Computed values

According to r2SCAN, the (11-20) surface of Ta2Ni3Ga (space group P63/mmc) has a surface energy σ of 2.43 J m⁻².